Simulation summary

low cristobalite (silicon dioxide) was studied in CHGNet 0.3.0 (machine-learned potential), where its cell volume V equals 186.3 Å³ and its number of atoms in the cell equals 12.
Within r2SCAN+rVV10, BiZr4Te3 [P-6m2, hexagonal] is found to have a cell volume V of 195.8 Å³, a number of formula units Z of 1 and a volume per atom of 24.48 Å³.
Sc2BiSb5S12 [P1, triclinic] was studied in DFT (PBEsol), where its cell volume V (20 atoms) equals 500.4 Å³.
Within r2SCAN meta-GGA, SrScHf4Pt4Cu2Sn5Sb [P3m1, trigonal] is found to have a cell volume V of 394.9 Å³ and a number of atoms in the cell of 18.
Within r2SCAN+U, Fe2AuF3 [C2, monoclinic] is found to have a cell volume V of 241.7 Å³ and a number of formula units Z of 2.
Ni5O8 [C2/m, monoclinic] was studied in r2SCAN+U, where its cell volume V (26 atoms) equals 246.0 Å³.
Within r2SCAN+rVV10, LuAgCd3Se5 [P3m1, trigonal] is found to have a cell volume V (Z = 1) of 271.0 Å³ and a volume per atom of 27.10 Å³.
Within r2SCAN meta-GGA, ErZnIn [P6_3/mmc, hexagonal] is found to have a cell volume V of 131.2 Å³ and a number of atoms in the cell of 6.
Within r2SCAN+rVV10, BaCoGa [P4/nmm, tetragonal] is found to have a cell volume V of 172.0 Å³ and a number of atoms in the cell of 6.
δ-Al3Ni2 was studied in r2SCAN+rVV10, where its cell volume V (5 atoms) equals 67.21 Å³ and its volume per atom equals 13.44 Å³.
BaCaZn2Sn2 [C2/m, monoclinic] was studied in vdW-DF3-opt1, where its cell volume V equals 315.3 Å³ and its number of formula units Z equals 2.
Within DFT (PBEsol), TlGa3Al3Sb7 [R3m] is found to have a cell volume V (hexagonal axes) of 1261 Å³ and a number of formula units Z of 3.
Within r2SCAN meta-GGA, TaW3 [Immm, orthorhombic] is found to have a cell volume V (Z = 2) of 130.6 Å³.
15R-silicon carbide was studied in PET-OMAD-S (machine-learned potential), where its cell volume V (hexagonal axes, Z = 15) equals 310.5 Å³.
Within r2SCAN meta-GGA, Sr2RuCuO6 [I4/m, tetragonal] (remark: doubtful: it relaxed to a cell whose proportions differ from the given one's by over 8%) is found to have a cell volume V of 238.3 Å³, a number of formula units Z of 2 and a volume per atom of 11.92 Å³.
Within B3LYP, potassium tetrasilicate (K2Si4O9) [P6_3/m, hexagonal] is found to have a cell volume V of 371.1 Å³ and a number of atoms in the cell of 30.